Al₂Ge₃Sr₂ (C2/m) was studied in r²SCAN, where its theoretical bandgap energy equals 0.0 eV.

Within r²SCAN, Rh4Cu5 (I4/mmm) is found to have an ω_p of 4.33 eV, an RMS Fermi velocity of 2.85 ×10⁵ m/s, a bulk resistivity × electron mean free path of 8.70 ×10⁻¹⁶ Ω m², a minimum plasma frequency of 4.32 eV, a maximum plasma frequency of 4.34 eV and a product of resistivity and electron mean free path along the most favourable axis of 8.11 ×10⁻¹⁶ Ω m².

Within r²SCAN, strontium zinc oxysulfide (Pnma) is found to have a ⟨q_Bader⟩(Sr) of 1.57 e, a ⟨q_Bader⟩(Zn) of 1.10 e, a ⟨q_Bader⟩(O) of -1.37 e and a ⟨q_Bader⟩(S) of -1.29 e.

AsCu₂Se₂Te (Cmc2₁) was studied in r²SCAN, where its total DOS at the Fermi energy calculated with SOC equals 0.52 per eV per atom.

Within r2SCAN+rVV10, manganese phosphorus trisulfide (P-31m) is found to have a Mn-projected mean phonon frequency of 132 1/cm, a P-projected mean phonon frequency of 413 1/cm and a S-projected mean phonon frequency of 250 1/cm.

AsCaMnO₅ (P2₁2₁2₁) was studied in HSE06, where its theoretical bandgap energy equals 3.0 eV.

Within r²SCAN, CaGa₃Pt (Cmcm) is found to have a ρλ figure of merit along the worst transport axis of 24.4 ×10⁻¹⁶ Ω m².

As₄GeSn₂ (C2/m) was studied in r2SCAN+rVV10, where its cell volume per atom equals 27 Å³ per atom.